Computed values

Within HSE06, AgClF (No. 15) is found to have a unit cell volume of 250.0 Å³ and a number of atoms in the cell of 12.

Within r2SCAN, As2CdGeK (No. 2) is found to have a unit-cell volume (20 atoms) of 534.8 Å³.

Within PET-OMat-S (machine-learned potential), Br12CdCs4Pb3 (No. 229) is found to have a volume of the unit cell (Z = 2) of 1652 Å³.

Within PBEsol, AlCo2Cu2Ti3 (No. 25) is found to have a cell volume V (8 atoms) of 105.6 Å³.